{"formula": "AgLiTa2O6", "sg": "Cmmm", "case": "at p = 2 GPa", "xc": "GLLB-SC", "calculated band gap [eV]": 3.9}